the Ti-Pd-Pt compound Ti3PdPt2 (Cmmm) was studied in r²SCAN, where its mean-field estimate of the ordering temperature equals 362 K and its spin-wave bandwidth equals 646 meV.
Within r²SCAN, magnesium chromium sulfide (Mg5CrS6) (C2/m) is found to have a mean-field estimate of the ordering temperature of 18 K, a Curie–Weiss temperature of -14 K, a spin-wave bandwidth of 2.6 meV and a speed of the fastest magnons of 2.2 km s⁻¹.
Within r²SCAN, chromium sulfide (Cr2S3) (P21/m) is found to have a mean-field estimate of the ordering temperature of 322 K and a spin-wave bandwidth of 84 meV.